Calculated properties

r²SCAN gives orthorhombic Ca$_{3}$Ta$_{2}$Nb$_{4}$O$_{12}$ (Pmc2$_{1}$, no. 26) a density of 6.55 g/cm³, an energy above competing phases of 112 meV/atom, a cohesive energy of 6.73 eV/atom and a states at Fermi level of 0.24 per eV per atom. r2SCAN+rVV10 gives rhombohedral LaAg$_{3}$Sb$_{2}$S$_{6}$ (R3, no. 146) a density of 4.58 g/cm³, an energy above competing phases of 103 meV/atom and a cohesive energy of 3.77 eV/atom. r²SCAN predicts that rhombohedral Mg$_{2}$Zn$_{3}$Al (R-3m, no. 166) has a density of 4.52 g/cm³, an energy above competing phases of 27 meV/atom, a cohesive energy of 2.00 eV/atom and a states at Fermi level of 0.31 per eV per atom. r2SCAN+rVV10 gives SnSe2 (R-3m) a density of 5.718 g/cm³, a mean distance to the nearest neighbour of 2.711 Å, a lattice constant a of 3.824 Å, a lattice constant c of 19.03 Å and a mean distance from the Sn site to its 6 nearest neighbours of 2.711 Å. Experimentally, SnSe2 (trigonal, P-3m1) has a density of 6.01 g/cm³. r2SCAN+rVV10 predicts that RbCuTe (P4/nmm) has a density of 5.36 g/cm³, an energy above competing phases of 96 meV/atom and a cohesive energy of 3.08 eV/atom. r2SCAN+rVV10 gives triclinic Au$_{2}$WSiTe$_{5}$ (P-1, no. 2) a density of 8.13 g/cm³, an energy above competing phases of 85 meV/atom, a cohesive energy of 3.74 eV/atom and a states at Fermi level of 0.14 per eV per atom. r2SCAN+rVV10 predicts that (SiO$_{2}$)$_{0.663}$(Al$_{2}$O$_{3}$)$_{0.205}$(MgO)$_{0.133}$ glass (remark: a learned potential made the glass) has a density of 2.56 g/cm³. r²SCAN predicts that orthorhombic TaMo$_{2}$AlB$_{4}$ (Pmmm, no. 47) has a density of 8.91 g/cm³, an energy above competing phases of -9 meV/atom, a cohesive energy of 6.55 eV/atom and a states at Fermi level of 0.24 per eV per atom. r²SCAN predicts that AlGaNAs (Pmm2) has a density of 4.801 g/cm³, a mean distance to the nearest neighbour of 2.105 Å, a lattice constant a of 3.557 Å, a lattice constant b of 3.590 Å, a lattice constant c of 15.08 Å and a mean distance from the Al site to its 2 nearest neighbours of 1.994 Å. r²SCAN predicts that triclinic CaCoCrWSe$_{6}$ (P1, no. 1) has a density of 5.90 g/cm³, an energy above competing phases of 115 meV/atom and a cohesive energy of 4.18 eV/atom. r²SCAN gives monoclinic Mn$_{3}$Ni$_{9}$Cd$_{8}$In (Pm, no. 6) a density of 8.12 g/cm³, an energy above competing phases of 136 meV/atom, a cohesive energy of 2.97 eV/atom and a states at Fermi level of 0.37 per eV per atom. r²SCAN gives monoclinic RbCo$_{3}$O$_{6}$ (C2/m, no. 12) a density of 4.39 g/cm³, an energy above competing phases of -1 meV/atom and a cohesive energy of 4.57 eV/atom. r²SCAN gives triclinic copper selenite (P-1, no. 2) a density of 4.67 g/cm³, an energy above competing phases of -5 meV/atom and a cohesive energy of 3.78 eV/atom. r2SCAN+rVV10 predicts that tetragonal gallium telluride (I4/mmm, no. 139) has a density of 6.62 g/cm³, an energy above competing phases of 215 meV/atom, a cohesive energy of 2.97 eV/atom and a states at Fermi level of 0.28 per eV per atom. As measured, GaTe (monoclinic, C2/m) has a density of 5.44 g/cm³. a learned potential predicts that Ge$_{20}$Se$_{26.4}$S$_{53.6}$ glass has a density of 2.846 g/cm³, a number density of 32.605 atoms/nm³ and a mean coordination of 2.406. r²SCAN gives orthorhombic TiTaCr (Cmmm, no. 65) a density of 9.58 g/cm³, an energy above competing phases of 112 meV/atom, a cohesive energy of 5.27 eV/atom and a states at Fermi level of 0.87 per eV per atom.